Calculated properties

According to r2SCAN+rVV10, C6H18CaN2O7 [C2/c] has a quadrupole coupling size (N) of 4.25 MHz and a highest NQR line (N) of 3.47 MHz.
According to LDA, Cu2NiO2 [C2/c] (spins up-up-down-down) has a largest spin moment on one atom of 1.206 μB and an energy relative to the parallel start of 30.04 meV per Ni atom.
According to WC, cubic HgYAuGa [F-43m, #216] (remark: without LO-TO splitting) has a highest zone-center phonon frequency of 161 cm⁻¹.
At the r2SCAN level, the MoP–Si(001) interface shows an interface energy of 1.51 J/m².
In the lab, AlAs (F-43m) shows a static permittivity of 10.1 (zincblende, 298 K). According to PBE+D3, zinc-blende AlAs [F-43m] has a static dielectric constant of 11.2.
According to r2SCAN, tetragonal TiTaZn2 [P4/mmm, #123] has a log moment slope with log volume of 1.00 and a hydrostatic bulk modulus of 141 GPa.
According to r2SCAN+rVV10 shifted to the HSE06 gap, Mg(NH3)2Br2 [Pnma] has an onset of direct absorption at 1 per μm of 5.73 eV, a calculated onset above band gap of 0.13 eV, an onset of direct absorption at 10 per μm of 6.60 eV, a direct absorption at 589 nm of 0.00 per μm and an efficiency of an ideal solar cell 0.5 μm thick by direct absorption of 0.0 %.
At the r2SCAN level, HfPd5Sb [P4/mmm] shows an elastic constant (C11) of 200 GPa, an elastic constant (C12) of 135 GPa, an elastic constant (C13) of 130 GPa, an elastic constant (C33) of 201 GPa, an elastic constant (C44) of 58.2 GPa and an elastic constant (C66) of 80.4 GPa.